Calculated properties

1. double perovskite Cs$_{2}$KScCl$_{6}$, holes: r2SCAN with spin–orbit coupling (PF/τ)_max (300 K) 20 ×10¹⁰ W/(m K² s), (PF/τ)_max (600 K) 25 ×10¹⁰ W/(m K² s), (PF/τ)_max (900 K) 26 ×10¹⁰ W/(m K² s)
2. β-La2WO6 [P212121], electrons: DFT-HSE06 (remark: The electrons are so heavy that they may hop rather than move in bands, which the calculation assumes) (PF/τ)_max (300 K) 3.9 ×10¹⁰ W/(m K² s), (PF/τ)_max (600 K) 3.7 ×10¹⁰ W/(m K² s), (PF/τ)_max (900 K) 3.6 ×10¹⁰ W/(m K² s)
3. Ag9GaS6 [P1], electrons: HSE06 with spin–orbit coupling (PF/τ)_max (300 K) 1.5 ×10¹⁰ W/(m K² s), (PF/τ)_max (600 K) 4.2 ×10¹⁰ W/(m K² s), (PF/τ)_max (900 K) 7.5 ×10¹⁰ W/(m K² s)
4. Sr$_{4}$N$_{2}$S [Cmcm], electrons: HSE06 with spin–orbit coupling (PF/τ)_max (300 K) 2.2 ×10¹⁰ W/(m K² s), (PF/τ)_max (600 K) 5.7 ×10¹⁰ W/(m K² s), (PF/τ)_max (900 K) 9.9 ×10¹⁰ W/(m K² s)
5. inverse spinel magnesium orthostannate [Imma], holes: r2SCAN with spin–orbit coupling (PF/τ)_max (300 K) 39 ×10¹⁰ W/(m K² s), (PF/τ)_max (600 K) 50 ×10¹⁰ W/(m K² s), (PF/τ)_max (900 K) 52 ×10¹⁰ W/(m K² s)
6. Ga$_{2}$TeS$_{4}$ [I4/m], electrons: HSE06 with spin–orbit coupling (PF/τ)_max (300 K) 18 ×10¹⁰ W/(m K² s), (PF/τ)_max (600 K) 39 ×10¹⁰ W/(m K² s), (PF/τ)_max (900 K) 49 ×10¹⁰ W/(m K² s)
7. BaMgS$_{2}$ [Pmmn], holes: r2SCAN with spin–orbit coupling (PF/τ)_max (300 K) 21 ×10¹⁰ W/(m K² s), (PF/τ)_max (600 K) 51 ×10¹⁰ W/(m K² s), (PF/τ)_max (900 K) 69 ×10¹⁰ W/(m K² s)
8. PtBe$_{5}$ [F$\bar{4}$3m], electrons: HSE06 with spin–orbit coupling (PF/τ)_max (300 K) 27 ×10¹⁰ W/(m K² s), (PF/τ)_max (600 K) 69 ×10¹⁰ W/(m K² s), (PF/τ)_max (900 K) 110 ×10¹⁰ W/(m K² s)
9. Sc2GeTe4 [C2/m], holes: r2SCAN with spin–orbit coupling (remark: The undoped crystal's own electrons and holes change the coefficient by 10 μV/K or more up to 10¹⁹ per cm³ at 600 K and up to 10²⁰ at 900 K, and the second set's often at heavier doping and lower temperature too. Those values, of which some even have their sign reversed, hang on the gap, and on giving electrons and holes the same relaxation time. r2SCAN usually makes a gap too narrow. HSE06 gives these bands a gap of 0.66 eV) maximum PF/τ at room temperature with a Seebeck coefficient of at least 100 μV/K in magnitude 5.9 ×10¹⁰ W/(m K² s)
10. La2ScRhO6 [P21/c], electrons: r2SCAN with spin–orbit coupling (PF/τ)_max (300 K) 26 ×10¹⁰ W/(m K² s), (PF/τ)_max (600 K) 52 ×10¹⁰ W/(m K² s), (PF/τ)_max (900 K) 68 ×10¹⁰ W/(m K² s)
11. Cu3AsS4 [I-42m], electrons: HSE06 with spin–orbit coupling (PF/τ)_max (300 K) 5.3 ×10¹⁰ W/(m K² s), (PF/τ)_max (600 K) 15 ×10¹⁰ W/(m K² s), (PF/τ)_max (900 K) 27 ×10¹⁰ W/(m K² s)
12. Cu2CdSiTeSe3 [Cm], holes: r2SCAN with spin–orbit coupling (remark: The undoped crystal's own electrons and holes change the coefficient by 10 μV/K or more up to 10¹⁸ per cm³ at 600 K and up to 10¹⁹ at 900 K, and the second set's often at heavier doping and lower temperature too. Those values, of which some even have their sign reversed, hang on the gap, and on giving electrons and holes the same relaxation time. r2SCAN usually makes a gap too narrow. HSE06 gives these bands a gap of 1.28 eV) (PF/τ)_max (300 K) 16 ×10¹⁰ W/(m K² s), (PF/τ)_max (600 K) 45 ×10¹⁰ W/(m K² s), (PF/τ)_max (900 K) 67 ×10¹⁰ W/(m K² s)
13. BaSi$_{4}$O$_{9}$ [P321], electrons: HSE06 with spin–orbit coupling maximum PF/τ at 600 K with a Seebeck coefficient of at least 100 μV/K in magnitude 11 ×10¹⁰ W/(m K² s), maximum PF/τ at 900 K with a Seebeck coefficient of at least 100 μV/K in magnitude 23 ×10¹⁰ W/(m K² s)
14. Sb4Te3Se3 [Cm], holes: HSE06 with spin–orbit coupling maximum PF/τ at room temperature with a Seebeck coefficient of at least 100 μV/K in magnitude 16 ×10¹⁰ W/(m K² s)
15. bismuth tungstate (Bi$_{2}$WO$_{6}$) [Aea2], holes: HSE06 with spin–orbit coupling (PF/τ)_max (300 K) 14 ×10¹⁰ W/(m K² s), (PF/τ)_max (600 K) 22 ×10¹⁰ W/(m K² s), (PF/τ)_max (900 K) 26 ×10¹⁰ W/(m K² s)
16. Sr$_{3}$ZnPtO$_{6}$ [R$\bar{3}$c], electrons: r2SCAN with spin–orbit coupling (remark: The electrons are so heavy that they may hop rather than move in bands, which the calculation assumes) (PF/τ)_max (300 K) 15 ×10¹⁰ W/(m K² s), (PF/τ)_max (600 K) 19 ×10¹⁰ W/(m K² s), (PF/τ)_max (900 K) 18 ×10¹⁰ W/(m K² s)
17. SrAu$_{2}$SnS$_{4}$ [I222], electrons: HSE06 with spin–orbit coupling (PF/τ)_max (300 K) 2.6 ×10¹⁰ W/(m K² s), (PF/τ)_max (600 K) 6.6 ×10¹⁰ W/(m K² s), (PF/τ)_max (900 K) 11 ×10¹⁰ W/(m K² s)
18. LaMg$_{2}$NbN$_{4}$ [Pmn2$_{1}$], electrons: HSE06 with spin–orbit coupling (PF/τ)_max (300 K) 6.0 ×10¹⁰ W/(m K² s), (PF/τ)_max (600 K) 16 ×10¹⁰ W/(m K² s), (PF/τ)_max (900 K) 28 ×10¹⁰ W/(m K² s)
19. MgZrPt$_{2}$Sb$_{2}$ [I$\bar{4}$2d], electrons: HSE06 with spin–orbit coupling (PF/τ)_max (300 K) 9.6 ×10¹⁰ W/(m K² s), (PF/τ)_max (600 K) 29 ×10¹⁰ W/(m K² s), (PF/τ)_max (900 K) 46 ×10¹⁰ W/(m K² s)
20. InAl2P3 [Cc], holes: r2SCAN with spin–orbit coupling (PF/τ)_max (300 K) 19 ×10¹⁰ W/(m K² s), (PF/τ)_max (600 K) 52 ×10¹⁰ W/(m K² s), (PF/τ)_max (900 K) 82 ×10¹⁰ W/(m K² s)
21. CuAlSiSe$_{4}$ [I$\bar{4}$], holes: r2SCAN with spin–orbit coupling (PF/τ)_max (300 K) 40 ×10¹⁰ W/(m K² s), (PF/τ)_max (600 K) 44 ×10¹⁰ W/(m K² s), (PF/τ)_max (900 K) 42 ×10¹⁰ W/(m K² s)
22. RbPrS$_{2}$ [R$\bar{3}$m], holes: r2SCAN with spin–orbit coupling maximum PF/τ at room temperature with a Seebeck coefficient of at least 100 μV/K in magnitude 7.1 ×10¹⁰ W/(m K² s)
23. Cu2InAlSe2S2 [P1], electrons: r2SCAN with spin–orbit coupling (remark: The undoped crystal's own electrons and holes change the coefficient by 10 μV/K or more up to 10¹⁸ per cm³ at 900 K, and the second set's often at heavier doping and lower temperature too. Those values hang on the gap, and on giving electrons and holes the same relaxation time. r2SCAN usually makes a gap too narrow. HSE06 gives these bands a gap of 1.71 eV) (PF/τ)_max (300 K) 1.5 ×10¹⁰ W/(m K² s), (PF/τ)_max (600 K) 4.2 ×10¹⁰ W/(m K² s), (PF/τ)_max (900 K) 7.9 ×10¹⁰ W/(m K² s)
24. BeZnSn2As4 [I-4], holes: HSE06 with spin–orbit coupling (PF/τ)_max (300 K) 7.5 ×10¹⁰ W/(m K² s), (PF/τ)_max (600 K) 28 ×10¹⁰ W/(m K² s), (PF/τ)_max (900 K) 56 ×10¹⁰ W/(m K² s)
25. ordered SrSe$_{0.5}$S$_{0.5}$ [R$\bar{3}$m], holes: r2SCAN with spin–orbit coupling maximum PF/τ at 600 K with a Seebeck coefficient of at least 100 μV/K in magnitude 19 ×10¹⁰ W/(m K² s)
26. Mg$_{4}$P$_{6}$ON$_{12}$ [I$\bar{4}$3m], holes: HSE06 with spin–orbit coupling (PF/τ)_max (300 K) 26 ×10¹⁰ W/(m K² s), (PF/τ)_max (600 K) 34 ×10¹⁰ W/(m K² s), (PF/τ)_max (900 K) 35 ×10¹⁰ W/(m K² s)
27. SrYAgS3 [C2/m], holes: r2SCAN with spin–orbit coupling (PF/τ)_max (300 K) 6.8 ×10¹⁰ W/(m K² s), (PF/τ)_max (600 K) 12 ×10¹⁰ W/(m K² s), (PF/τ)_max (900 K) 16 ×10¹⁰ W/(m K² s)
28. silicon monoselenide (SiSe) [Cmc2$_{1}$], electrons: HSE06 with spin–orbit coupling maximum PF/τ at 900 K with a Seebeck coefficient of at least 100 μV/K in magnitude 31 ×10¹⁰ W/(m K² s)
29. N-niobium pentoxide [C2/m], holes: r2SCAN with spin–orbit coupling (remark: The holes are so heavy that they may hop rather than move in bands, which the calculation assumes) (PF/τ)_max (300 K) 4.2 ×10¹⁰ W/(m K² s), (PF/τ)_max (600 K) 7.5 ×10¹⁰ W/(m K² s), (PF/τ)_max (900 K) 11 ×10¹⁰ W/(m K² s)
30. BaY$_{2}$Si$_{2}$O$_{7}$F$_{2}$ [P$\bar{1}$], holes: HSE06 with spin–orbit coupling (remark: The holes are so heavy that they may hop rather than move in bands, which the calculation assumes) (PF/τ)_max (300 K) 3.7 ×10¹⁰ W/(m K² s), (PF/τ)_max (600 K) 3.6 ×10¹⁰ W/(m K² s), (PF/τ)_max (900 K) 3.4 ×10¹⁰ W/(m K² s)
31. Mg2GeO4 [Fd-3m], holes: r2SCAN with spin–orbit coupling (PF/τ)_max (300 K) 32 ×10¹⁰ W/(m K² s), (PF/τ)_max (600 K) 56 ×10¹⁰ W/(m K² s), (PF/τ)_max (900 K) 68 ×10¹⁰ W/(m K² s)
32. AlTaS$_{4}$ [P2/m], electrons: HSE06 with spin–orbit coupling (PF/τ)_max (300 K) 14 ×10¹⁰ W/(m K² s), (PF/τ)_max (600 K) 29 ×10¹⁰ W/(m K² s), (PF/τ)_max (900 K) 45 ×10¹⁰ W/(m K² s)